First-principles data

1. Ca2SnO4 (space group I4/mmm): r²SCAN unit-cell volume (Z = 2) 192.9 Å³
2. Y3Co2In4 (space group P-6): r2SCAN+rVV10 unit cell volume (Z = 1) 190.3 Å³
3. LaAu₂Tl (space group Fm3̄m): GGA-PBE unit cell volume (16 atoms) 393.9 Å³, volume per atom 24.62 Å³
4. Ni2AuZn3 (space group P4/mmm): r²SCAN unit cell volume 77.82 Å³, number of atoms in the cell 6, volume per atom 12.97 Å³
5. CeIrGa (space group P6̄2m): r²SCAN unit-cell volume (Z = 3) 175.4 Å³
6. Ge₅Si₅C₂ (space group Cm): GGA-PBEsol unit cell volume 420.9 Å³, number of formula units Z 2, volume per atom 17.54 Å³
7. NbTaW₇ (space group Fmm2): r²SCAN unit cell volume (Z = 4) 588.4 Å³, volume per atom 16.34 Å³
8. La4B7C9 (space group Pmm2): GGA-PBE conventional cell volume (20 atoms) 230.6 Å³, volume per atom 11.53 Å³
9. NaCaLa₆Al₁₂Th₈Si₁₂O₂₀ (space group R3̄m): r²SCAN unit cell volume (hexagonal axes) 3265 Å³, number of atoms in the cell 180
10. Ni2Cu3 (space group I4/mmm): MEAM (force field) unit-cell volume 114.4 Å³, number of atoms in the cell 10
11. AgAuSe (space group Pbcm): r2SCAN+rVV10 unit cell volume 274.6 Å³, number of formula units Z 4
12. RuIr₈ (space group I4/mmm): GGA-PBEsol unit cell volume (18 atoms) 251.3 Å³
13. cubic Laves phase ScAl₂: MS2 volume of the unit cell (Z = 8) 430.8 Å³
14. NbMo₂S₅Se (space group Cm): rev-vdW-DF2 conventional cell volume 333.6 Å³, number of atoms in the cell 18
15. K₂MgSbI (space group P4/nmm): optB86b-vdW unit cell volume 360.4 Å³, number of atoms in the cell 10
16. SrCo2SbN (space group Cmcm): r²SCAN unit-cell volume 337.2 Å³, number of formula units Z 4
17. thallium nickelate (TlNiO₃) (space group R3): r2SCAN+U+rVV10 conventional cell volume (hexagonal axes) 321.0 Å³, number of formula units Z 6
18. Rb2Na2CeSe4 (space group C2/m): r2SCAN+rVV10 unit cell volume 545.0 Å³, number of atoms in the cell 18
19. Mg2Pb3S3Se2 (space group R-3m): BLYP unit cell volume (hexagonal axes, 30 atoms) 787.4 Å³
20. Sr₃SnS₄ (space group R3̄m): r²SCAN cell volume V (hexagonal axes) 649.0 Å³, number of formula units Z 3, volume per atom 27.04 Å³
21. Hf₂Cu₂GeSiBi₂ (space group P4̄m2): r²SCAN conventional cell volume 155.2 Å³, number of formula units Z 1
22. Ba₂SrWO₆ (space group C2/m): r2SCAN+rVV10 unit cell volume 313.2 Å³, number of formula units Z 2, volume per atom 15.66 Å³
23. CsScP₂Se₆ (space group P312): r²SCAN unit cell volume 341.1 Å³, number of formula units Z 1
24. Sn₂GeGa₅ (space group P3m1): PET-MAD-S 1.6 (machine-learned potential) unit cell volume 191.2 Å³, number of formula units Z 1, volume per atom 23.90 Å³
25. BaZn₂Sb₂ (space group Pnma): r2SCAN+D3(BJ) volume of the unit cell 546.0 Å³, number of atoms in the cell 20, volume per atom 27.30 Å³
26. Nb₃WFe₂ (space group P4/mmm): MACE-MPA-0 (machine-learned potential) cell volume V (Z = 1) 93.14 Å³
27. C40 chromium disilicide (space group P6₂22): MS1 unit cell volume (Z = 3) 104.9 Å³
28. IrCoPbO₆ (space group P3̄1m): r²SCAN (remark: doubtful: the cell may not be fully relaxed) conventional cell volume (Z = 2) 206.8 Å³
29. PbZn3Te4 (space group I-42m): HSE unit-cell volume (16 atoms) 529.9 Å³
30. Ca₅ZnO₆ (space group C2/m): r²SCAN conventional cell volume (Z = 2) 313.7 Å³
31. ScMgRhZn (space group F4̄3m): r²SCAN cell volume V (16 atoms) 264.6 Å³
32. KPtGa2 (space group P21/c): r2SCAN+rVV10 cell volume 389.1 Å³, number of formula units Z 4